SnGeMo2O8 (Imm2) / SCAN (remark: not the ground state; doubtful: it includes the strain energy of another functional's geometry) / mixing energy relative to SnMoO4 and GeMoO4 in the I41md structure: 6.585 meV atom⁻¹